Q: What does GW (G0W0 from r²SCAN) give for BaLaAuSe3 [Cmcm]?
A: The quasiparticle residue at the top of the valence band is 0.77, the CBM quasiparticle weight Z is 0.80, the calculated fundamental gap including spin–orbit effects is 2.33 eV and the calculated Eg^dir (with SOC) is 2.33 eV.